Crystal; Space group; Method; Result
Sr4Pb4TeBr14; Imm2; HSE06 with spin-orbit coupling; "HSE06 band-gap energy (SOC included) 2.27 eV; HSE06 spin splitting at the valence band maximum 165 meV; HSE06 valence-band-edge Rashba constant 0.99 eV Å; HSE06 VB-edge uniaxial spin fraction 100 %; overall proportion of VBM spin polarization along one axis from HSE06 100 %; conduction-band-edge spin splitting calculated with HSE06 72 meV"
Zr3Po3Cl14; P2; HSE06 with spin-orbit coupling; "HSE06 band-gap energy (SOC included) 1.17 eV; HSE06 spin splitting at the valence band maximum 431 meV; HSE06 valence-band-edge Rashba constant 2.70 eV Å; HSE06 Rashba fraction of the VBM spin texture 15 %; HSE06 VB-edge uniaxial spin fraction 100 %; overall proportion of VBM spin polarization along one axis from HSE06 100 %"
TlBiO2; Pmm2; HSE06 with spin-orbit coupling; "HSE06 band-gap energy (SOC included) 1.57 eV; HSE06 spin splitting at the valence band maximum 21 meV; conduction-band-edge spin splitting calculated with HSE06 167 meV; HSE06 conduction-band-edge Rashba constant 1.14 eV Å; HSE06 single-axis weight of the spin polarisation at the bottom of the conduction band 50 %; overall single-axis fraction of the CBM spin texture (HSE06) 50 %"
Hg3W7P2S12; P-6; HSE06 with spin-orbit coupling; "HSE06 band-gap energy (SOC included) 1.57 eV; HSE06 spin splitting at the valence band maximum 502 meV; conduction-band-edge spin splitting calculated with HSE06 19 meV; valley splitting at the valence band maximum (HSE06) 502 meV; offset of the smallest direct gap above the band gap from the HSE06 hybrid functional with spin-orbit interaction 0.00 eV"
Cs4HgTeF4; P3m1; HSE06 with spin-orbit coupling; "HSE06 band-gap energy (SOC included) 0.57 eV; HSE06 spin splitting at the valence band maximum 0.000 meV; HSE06 valence-band-edge Rashba constant 0.00 eV Å; conduction-band-edge spin splitting calculated with HSE06 37 meV; HSE06 conduction-band-edge Rashba constant 1.29 eV Å; HSE06 single-axis weight of the spin polarisation at the bottom of the conduction band 50 %"
Zr2IBrCl2; P-1; HSE06 with spin-orbit coupling; "HSE06 band-gap energy (SOC included) 0.70 eV; HSE06 spin splitting at the valence band maximum 0.000 meV; HSE06 valence-band-edge Rashba constant 0.00 eV Å; conduction-band-edge spin splitting calculated with HSE06 0.000 meV; HSE06 conduction-band-edge Rashba constant 0.00 eV Å; valley splitting at the valence band maximum (HSE06) 0.000 meV"
Tl2Se3(PF6)2; P1; HSE06 with spin-orbit coupling; "HSE06 band-gap energy (SOC included) 2.42 eV; HSE06 spin splitting at the valence band maximum 245 meV; HSE06 VB-edge uniaxial spin fraction 100 %; conduction-band-edge spin splitting calculated with HSE06 10 meV; HSE06 conduction-band-edge Rashba constant 0.33 eV Å"